First-principles data

r2SCAN gives Ti4Pt4SnSi3 (P-43m) a longitudinal sound velocity v_l (polycrystalline) of 5.406 km/s, a transverse sound velocity v_t of the polycrystalline aggregate of 2.823 km/s and an elastic Debye temperature θ_D of 361.6 K.

PBEsol gives MgHgZn2Te2Se2 (C2) a longitudinal sound velocity v_l (polycrystalline) of 3.574 km/s, a transverse sound velocity v_t of the polycrystalline aggregate of 1.786 km/s and an elastic Debye temperature θ_D of 197.3 K.

SevenNet-0 (machine-learned potential) gives Na3AgI3Br (Pm-3m) a longitudinal sound velocity v_l (polycrystalline) of 2.662 km/s, a transverse sound velocity v_t of the polycrystalline aggregate of 1.375 km/s and an elastic Debye temperature θ_D of 145.9 K.

PBEsol predicts that Ca4Co2NiPtN4 (Fmmm) has a longitudinal sound velocity v_l (polycrystalline) of 6.053 km/s, a transverse sound velocity v_t of the polycrystalline aggregate of 3.329 km/s and an elastic Debye temperature θ_D of 450.6 K.